Formula	Space group	Case	Method	Remark	Result	observed
InLaSb	P4/nmm	-	r2SCAN+rVV10	-	average surface energy γ_avg of the Wulff particle 0.59 J m⁻²; equilibrium crystal shape (ECS) flatness 1.26; elongation of the crystal's equilibrium form 1; sphericity of the Wulff shape 0.84; formation energy of a 5 nm nanoparticle -0.800 eV per atom	-
NbGeSb	P4/nmm	-	DFT (r2SCAN)	-	average surface energy γ_avg of the Wulff particle 1.26 J m⁻²; proportion of the equilibrium particle surface occupied by the dominant facet type 26 %; equilibrium crystal shape (ECS) flatness 1.389; elongation of the crystal's equilibrium form 1; sphericity of the Wulff shape 0.93; formation energy of a 5 nm nanoparticle -0.177 eV per atom	-
KThMg2P2N	P4/nmm	-	r2SCAN+rVV10	-	average surface energy γ_avg of the Wulff particle 0.49 J m⁻²; proportion of the equilibrium particle surface occupied by the dominant facet type 58 %; equilibrium crystal shape (ECS) flatness 4.37; elongation of the crystal's equilibrium form 1; sphericity of the Wulff shape 0.66; formation energy of a 5 nm nanoparticle -1.071 eV per atom	-
TaSe2	C2/m	-	r2SCAN+rVV10	-	average surface energy γ_avg of the Wulff particle 0.37 J m⁻²; proportion of the equilibrium particle surface occupied by the dominant facet type 46 %; equilibrium crystal shape (ECS) flatness 2.35; elongation of the crystal's equilibrium form 1.08; sphericity of the Wulff shape 0.80; formation energy of a 5 nm nanoparticle -0.842 eV per atom	-
NaLiZnSnS4	I-4	face: (0 0 1)	r2SCAN+rVV10	with most of the surface rearranged	average surface energy γ_avg of the Wulff particle 0.55 J m⁻²; proportion of the equilibrium particle surface occupied by the dominant facet type 44 %; equilibrium crystal shape (ECS) flatness 1.04; elongation of the crystal's equilibrium form 1; sphericity of the Wulff shape 0.95; formation energy of a 5 nm nanoparticle -0.876 eV per atom	-
Mg	Fd-3m	-	r2SCAN+rVV10	-	average surface energy γ_avg of the Wulff particle 0.70 J m⁻²; equilibrium crystal shape (ECS) flatness 1; elongation of the crystal's equilibrium form 1; sphericity of the Wulff shape 0.95; formation energy of a 5 nm nanoparticle 0.207 eV per atom	Mg (P63/mmc): mean surface energy = 0.79 J/m²
GaZr6CsSi9Te2	P-4m2	-	r2SCAN+rVV10	-	average surface energy γ_avg of the Wulff particle 0.71 J m⁻²; proportion of the equilibrium particle surface occupied by the dominant facet type 69 %; equilibrium crystal shape (ECS) flatness 4.33; elongation of the crystal's equilibrium form 1; sphericity of the Wulff shape 0.65; formation energy of a 5 nm nanoparticle -0.635 eV per atom	-
Cd2PbLi6O6	R-3	-	DFT (r2SCAN)	-	average surface energy γ_avg of the Wulff particle 0.48 J m⁻²; equilibrium crystal shape (ECS) flatness 1; elongation of the crystal's equilibrium form 1.2; formation energy of a 5 nm nanoparticle -1.575 eV per atom	-
Ti12Li8B32Br	R-3m	-	DFT (r2SCAN)	-	average surface energy γ_avg of the Wulff particle 0.55 J m⁻²; proportion of the equilibrium particle surface occupied by the dominant facet type 85 %; equilibrium crystal shape (ECS) flatness 12.77; elongation of the crystal's equilibrium form 1; sphericity of the Wulff shape 0.39	-